DFT results

| Compound | Symmetry | Functional | Remark | Total magnetic moment [μB per formula unit] |
|---|---|---|---|---|
| Pd₇Mn₃ | C2/m | r2SCAN | - | 0.00 |
| Mo₂Nb₂Ba₃O₁₂ | I4₁/amd | r2SCAN | - | 0.00 |
| Ti₂TaCN₂ | P3m1 | LDA | - | 0.00 |
| VSiF₇ | P2₁/m | r2SCAN+U+rVV10 | the magnetic order is undecided | 2.00 |